compound & symmetry & system & theory & remark & a-axis κ_ph within one 100 nm crystallite [W/m-K] & intragranular κ_lat along the b axis (grain size 100 nm) [W/m-K] & c-axis lattice thermal conductivity of a single 100 nm grain [W/m-K] \\
\hline
Mn2ZnO4 & I4_1/amd, #141 & at 300 K & r2SCAN+U & - & 12 & 12 & 5.5 \\
CuCa2O2F2 & I4/mmm, #139 & at 300 K & DFT-r2SCAN & - & 6.9 & 6.9 & 4.2 \\
BeZnTe2 & Cm, #8 & at 600 K & r2SCAN+rVV10 & - & 3.1 & 4.8 & 3.7 \\
Y4CaS7 & Cm, #8 & at 300 K & DFT-r2SCAN & - & 1.1 & 1.8 & 1.0 \\
Bi2Ni4Zr3Sb2 & I-42m, #121 & at 300 K & DFT-r2SCAN & - & 3.7 & 3.7 & 3.0 \\
delafossite RhCuO2 & - & at 300 K & DFT-r2SCAN & - & 35 & 35 & 33 \\
Al2FeSe3S & P1, #1 & at 600 K & DFT-r2SCAN & - & 1.9 & 2.0 & 2.3 \\
ZrMnSe4 & C2/m, #12 & at 600 K & r2SCAN+rVV10 & metallic, and in good metals electrons carry most of the heat; the lattice part leaves out scattering by electrons, so may be too high & 0.69 & 2.7 & 1.6 \\
EuLi2SiO4 & P3_121, #152 & at 600 K & DFT-r2SCAN & - & 1.7 & 1.7 & 1.6 \\
MnNa2Cl4 & Pbam, #55 & at 300 K & r2SCAN+U & - & 0.88 & 0.82 & 1.4 \\
V2Si2O7 & P-1, #2 & at 600 K & r2SCAN+U & - & 3.3 & 3.3 & 3.1 \\
CrCa3N3 & Cmcm, #63 & at 300 K & DFT-r2SCAN & - & 4.8 & 5.1 & 6.5 \\
PaNaRb2Te4 & P2/m, #10 & at 300 K & r2SCAN+rVV10 & - & 0.67 & 1.1 & 1.1 \\
Al2SrTe2Se2 & Cccm, #66 & at 300 K & r2SCAN+rVV10 & - & 1.5 & 0.72 & 0.63 \\
Ba3Ge6O12N2 & P-3, #147 & at 600 K & DFT-r2SCAN & - & 1.2 & 1.2 & 0.70 \\
MgSiO3 & Pbca & at 600 K & DFT-r2SCAN & - & 4.8 & 2.9 & 2.5 \\
CaMg6ZnO8 & P4/mmm & at 300 K & DFT-r2SCAN & - & 5.9 & 5.9 & 4.3 \\
USrP2S8 & P4_2/mbc, #135 & at 600 K & r2SCAN+rVV10 & - & 0.55 & 0.55 & 0.92 \\
SbSe2 & C2/m, #12 & at 300 K & r2SCAN+rVV10 & - & 0.65 & 2.5 & 0.83 \\
PdNiMgO4 & Imma, #74 & at 300 K & r2SCAN+U & - & 12 & 17 & 10 \\
Cr2CoSe4 & C2/m, #12 & at 300 K & DFT-r2SCAN & - & 1.9 & 3.1 & 2.8 \\
LaMnSbO6 & P312 & at 300 K & r2SCAN+U & - & 6.4 & 6.4 & 5.0 \\
Ga2MgTeSe3 & P1, #1 & at 300 K & r2SCAN+rVV10 & - & 2.8 & 2.9 & 3.9 \\
Lu2Cu(SO4)2(TeO3)2 & P-1 & at 300 K & DFT-r2SCAN & - & 2.2 & 1.2 & 1.2 \\
Cd2SrCs2Te4 & C2/m, #12 & at 300 K & r2SCAN+rVV10 & - & 0.56 & 0.97 & 0.48 \\
CuRb3O2 & P2_1/c, #14 & at 300 K & DFT-r2SCAN & - & 0.68 & 0.66 & 0.62 \\
RuPS & P2_1/c, #14 & at 600 K & DFT-r2SCAN & - & 11 & 11 & 12 \\
scheelite YbPO4 & - & at 300 K & DFT-r2SCAN & - & 4.9 & 4.9 & 3.1 \\
CaRbAs & P4/nmm, #129 & at 600 K & r2SCAN+rVV10 & - & 0.95 & 0.95 & 0.42 \\
VScO4 & Cmcm, #63 & at 300 K & DFT-r2SCAN & - & 8.7 & 4.6 & 7.6 \\
RuGaO4 & P2_1/c, #14 & at 300 K & DFT-r2SCAN & - & 10 & 9.4 & 10 \\
Al2Cs3F9 & P6_3/mmc, #194 & at 300 K & DFT-r2SCAN & - & 0.72 & 0.72 & 0.91 \\